DFT results

Crystal; Theory; Remark; Result
zirconium dodecaboride (100) on Ba3GeO(010); r²SCAN+rVV10; this method failed a lab check: work of separation; ideal work of separation (W_sep) 1.68 J m-2
hexagonal niobium nitride (10-10) on Ba3In2O6(001); r²SCAN+rVV10; this method failed a lab check: work of separation; ideal work of separation (W_sep) 1.09 J m-2
Hf(0001) on Ta-ended Ta2B(001) (CuAl2 structure); r²SCAN+rVV10; -; "separation work 4.20 J m-2; adhesion energy W_ad (capped at twice the metal's surface energy) 4.20 J m-2; wetting angle 20 degrees; interfacial distance 2.51 Å"
cubic copper(I) iodide (100) on zinc telluride (100), fit 2; r²SCAN+rVV10; -; "ideal work of adhesion 1.18 J m-2; shortest interatomic distance across the interface 2.51 Å; interface dipole 0.19 eV"
zinc(0001) on calcium iodide (0001); r²SCAN+rVV10; this method failed a lab check: work of separation; ideal work of separation (W_sep) 0.261 J m-2
PdHg(110) on hafnium nitride (100); r²SCAN+rVV10; -; "ideal work of separation (W_sep) 2.06 J m-2; shortest interatomic distance across the interface 2.27 Å; work function of PdHg minus that of HfN 2.33 eV"
zinc gallium selenide (100) on cubic lanthanum oxide (110); r²SCAN+rVV10; -; "ideal work of separation (W_sep) 0.261 J m-2; shortest interatomic distance across the interface 1.84 Å; interface dipole 1.30 eV"
SrSn(010) on Zr2Ni(110); r²SCAN+rVV10; -; "ideal work of separation (W_sep) 1.62 J m-2; shortest interatomic distance across the interface 3.18 Å; work function of SrSn minus that of Zr2Ni -1.34 eV"
tungsten diboride (10-12) on PdHg(101); r²SCAN+rVV10; -; "ideal work of separation (W_sep) 2.68 J m-2; shortest interatomic distance across the interface 2.12 Å; work function of WB2 minus that of PdHg 0.05 eV"
Nb3Se4(10-10) on calcium telluride (100); r²SCAN+rVV10; this method failed a lab check: work of separation; ideal work of separation (W_sep) 0.77 J m-2
Nb2Se(001) on molybdenum(110); r²SCAN+rVV10; -; "ideal work of separation (W_sep) 2.63 J m-2; shortest interatomic distance across the interface 2.54 Å; work function of Nb2Se minus that of Mo -1.04 eV"
iridium(111) on dicobalt boride (101), fit 2; r²SCAN+rVV10; -; "ideal work of separation (W_sep) 5.16 J m-2; shortest interatomic distance across the interface 2.11 Å; work function of Ir minus that of Co2B 1.03 eV"
magnesium chloride (0001) on magnesium heptaboride (001); r²SCAN+rVV10; -; "ideal work of separation (W_sep) 0.230 J m-2; shortest interatomic distance across the interface 2.94 Å; interface dipole -0.560 eV"
InGaAs2(112) [zincblende (110)] on scandium vanadate (101); r²SCAN+rVV10; -; "ideal work of separation (W_sep) 0.45 J m-2; shortest interatomic distance across the interface 2.11 Å; interface dipole 1.07 eV"
sodium(110)/TiSi-ended pentatitanium trisilicide (0001) (Mn5Si3 structure); r²SCAN+rVV10; -; "separation work 1.18 J m-2; adhesion energy W_ad (capped at twice the metal's surface energy) 0.53 J m-2; wetting angle 0 degrees; interfacial distance 2.42 Å"
Fm-3m Al(100) on Fm-3m PbSe(100); r²SCAN+rVV10; this method failed a lab check: work of separation; ideal work of separation (W_sep) 0.690 J m-2
Pnma PdGe(011) on I4/mmm Gd2BiO2(101); r²SCAN+rVV10; -; "ideal work of separation (W_sep) 1.19 J m-2; shortest interatomic distance across the interface 1.88 Å; work function of PdGe minus that of Gd2BiO2 2.58 eV"
Pm-3m NbIr3(110) on F-43m ZnS(110); r²SCAN+rVV10; this method failed a lab check: work of separation; ideal work of separation (W_sep) 2.50 J m-2
Mo3Te4(01-12) on pentatitanium trisilicide (10-10); r²SCAN+rVV10; -; "ideal work of separation (W_sep) 2.20 J m-2; shortest interatomic distance across the interface 2.53 Å; work function of Mo3Te4 minus that of Ti5Si3 1.66 eV"
rhombohedral lanthanum aluminate (10-14) on Na2PtO2(001); r²SCAN+rVV10; -; "ideal work of separation (W_sep) 1.10 J m-2; shortest interatomic distance across the interface 2.12 Å; interface dipole 1.72 eV"
chromium(110)/magnesium titanate (10−14) (ilmenite structure); r²SCAN+rVV10; this method failed a lab check: a work of adhesion's change between two substrates; "separation work 1.94 J m-2; adhesion energy W_ad (capped at twice the metal's surface energy) 1.94 J m-2; wetting angle 112 degrees"
erbium oxyselenide (0001) on tungsten diselenide (0001); r²SCAN+rVV10; -; "ideal work of separation (W_sep) 0.376 J m-2; shortest interatomic distance across the interface 3.19 Å; interface dipole 0.123 eV"
titanium trialuminide (112) on zinc metasilicate (110); r²SCAN+rVV10; this method failed a lab check: work of separation; ideal work of separation (W_sep) 1.42 J m-2
Tl(0001) on Co-ended CoSi(111) (FeSi structure); r²SCAN+rVV10; -; "separation work 1.48 J m-2; adhesion energy W_ad (capped at twice the metal's surface energy) 0.94 J m-2; wetting angle 0 degrees; interfacial distance 1.89 Å"